Simulation summary

LiLa2SbO6 [P21/c], (10-1) surface, ending in O over O, from the bulk band edges | DFT-HSE06 | VBM depth below vacuum 7.11 eV